Simulation summary

We ran MACE-MPA-0 (machine-learned potential) on In3BN3P in P3m1, trigonal (+1% (11-20) biaxial strain) and found that its E(ε) − E(0) is 1.657 meV atom⁻¹ and its half-trace of the in-plane stress tensor (compression negative) is 1.705 GPa.